First-principles data

[r2SCAN] filled skutterudite CeRu4Sb12: average Bader charge of Ce = 1.56 e, average Bader charge of Ru = -0.54 e, average Bader charge of Sb = 0.05 e
[r²SCAN+rVV10] Cs3PdAu2Br9 (P-3m1): average Bader charge of Cs = 0.85 e, average Bader charge of Pd = 0.53 e, average Bader charge of Au = 0.43 e, average Bader charge of Br = -0.44 e
[r²SCAN+rVV10] BaBi3 (Pm-3m): average Bader charge of Ba = 1.18 e, average Bader charge of Bi = -0.39 e
[r²SCAN+rVV10] Fr2FeSe2 (Ibam): average Bader charge of Fr = 0.76 e, average Bader charge of Fe = 0.87 e, average Bader charge of Se = -1.20 e